When LuNbO4 [P4/mmm] is calculated with r²SCAN, the bulk modulus is 248 GPa.
When U(C2O4)2·2H2O [C2/c] is calculated with r2SCAN+rVV10, the bulk modulus is 39 GPa.